| Formula | Symmetry | Theory | Remark | Result |
|---|---|---|---|---|
| BaLaZn2 | No. 123 | r²SCAN | - | magnetic moment 0.27 μB/formula unit |
| NbHg2 | I4/mmm | optB86b-vdW | - | total magnetic moment 0.00 μB per formula unit |
| Mn2Co4GeSb | P4/mmm | r²SCAN | another spin order may be lower | total magnetization 11.00 μB per formula unit |
| Pt3Ga2Al4 | No. 139 | r²SCAN | - | total magnetization 0.00 μB per formula unit |